Crystal & Space group & Functional & Result \\
\hline
SrTiPt2Ga & I-4m2 & DFT-LDA & cell volume (Z = 2) 191.7 Å³; volume per atom 19.17 Å³ \\
PbHgTe2 & No. 115 & PET-OMat-S+D3(BJ) (machine-learned potential) & cell volume V (Z = 1) 164.6 Å³ \\
Al5IrCo4 & No. 123 & r2SCAN meta-GGA & unit cell volume 117.9 Å³; number of formula units Z 1; volume per atom 11.79 Å³ \\
Hg5S2Se2Te & No. 160 & HISS & volume of the conventional unit cell (hexagonal axes) 855.4 Å³; number of atoms in the cell 30; volume per atom 28.51 Å³ \\
LuYCl2F4 & No. 139 & PET-MAD-S 1.6 (machine-learned potential) & conventional cell volume (16 atoms) 385.7 Å³ \\
rock-salt lanthanum monoselenide & - & MS2 & volume of the unit cell 223.0 Å³; number of atoms in the cell 8; volume per atom 27.87 Å³ \\
Cd3S2Se & No. 119 & Stillinger-Weber (force field) & cell volume 309.1 Å³; number of atoms in the cell 12 \\
CoFe14Ge & No. 65 & r2SCAN meta-GGA & conventional cell volume (32 atoms) 377.3 Å³ \\
scandium(III) phosphate & No. 14 & r2SCAN meta-GGA & unit-cell volume (12 atoms) 110.8 Å³; volume per atom 9.231 Å³ \\
Al2(Se2O5)(SeO3)2 & Pc & r2SCAN meta-GGA & unit cell volume 453.6 Å³; number of formula units Z 2 \\
Co2ZrCa & No. 123 & r2SCAN meta-GGA & unit cell volume (Z = 1) 72.16 Å³; volume per atom 18.04 Å³ \\
La5ZnPb3 & P63/mcm & PET-OMAD-S (machine-learned potential) & unit cell volume 552.0 Å³; number of formula units Z 2 \\